Within PBEsol with the coupling to phonons, MnP-type PdSi (Pnma) is found to have a Sommerfeld coefficient of 1.60 mJ/(mol K²).

Within PBEsol with the coupling to phonons, the scandium tungsten carbide Sc5W2C7 (Cmmm, orthorhombic) is found to have a Sommerfeld coefficient of 9.87 mJ/(mol K²).